Computed values

| Compound | Symmetry | Functional | Result |
|---|---|---|---|
| CaGa2Br4 | C2/m | r2SCAN+rVV10 | quadrupole coupling size (Ga) 8.83 MHz; highest NQR line (Ga) 4.52 MHz |
| BaSr2(PO4)2 | R-3m | r2SCAN | quadrupole coupling size (Sr) 11.3 MHz; highest NQR line (Sr) 1.88 MHz; field gradient Vzz (P) -0.79 ×10²¹ V/m²; field gradient's asymmetry (P) 0.00 |
| layered perovskite K2SrTa2O7 | - | r2SCAN | quadrupole coupling size (Sr) 7.85 MHz; highest NQR line (Sr) 1.31 MHz; field gradient Vzz (Ta) -19.0 ×10²¹ V/m²; field gradient's asymmetry (Ta) 0.00; quadrupole coupling size (Ta) 1458 MHz; highest NQR line (Ta) 312 MHz |
| Sr2MgSn6 | P-3m1 | r2SCAN | quadrupole coupling size (Mg) 3.83 MHz; highest NQR line (Mg) 1.15 MHz; field gradient Vzz (Sn) -10.6 ×10²¹ V/m²; field gradient's asymmetry (Sn) 0.91 |
| KCuC2 | P42/mmc | r2SCAN | quadrupole coupling size (Cu) 101 MHz; highest NQR line (Cu) 50.6 MHz; field gradient Vzz (C) -5.30 ×10²¹ V/m²; field gradient's asymmetry (C) 0.05 |
| TiCuAg | P4/nmm | r2SCAN | quadrupole coupling size (Cu) 15.5 MHz; highest NQR line (Cu) 7.75 MHz; field gradient Vzz (Ag) -1.32 ×10²¹ V/m²; field gradient's asymmetry (Ag) 0.00 |
| Cu3AsS | P21/m | r2SCAN | quadrupole coupling size (S) 4.82 MHz; highest NQR line (S) 2.44 MHz |
| C18H10Br2N2O4 | P21/c | r2SCAN+rVV10 | quadrupole coupling size (Br) 590 MHz; highest NQR line (Br) 296 MHz |